Simulation summary

Formula & Case & Method & Remark & Ionization energy [eV] \\
\hline
SnInBiTe$_4$ & freestanding sheet, uniaxially strained by +3% along a shortest lattice vector, transverse dimensions unchanged & HSEsol & doubtful & 5.05 \\